Calculated properties

| Compound | Space group | Theory | Result |
|---|---|---|---|
| Y2CoTe6 | Amm2 | r2SCAN+rVV10 | magnetic moment 0.00 μB/formula unit |
| VRuBe2 | Fm-3m, no. 225 | r2SCAN | total magnetic moment per formula unit 0.00 μB |
| CoRh3Ga2 | P4/mmm, no. 123 | r2SCAN | magnetic moment 3.0 μB/formula unit |
| Mn2AuS4 | Fd-3m, no. 227 | r2SCAN | net magnetic moment per formula unit 7.0 μB |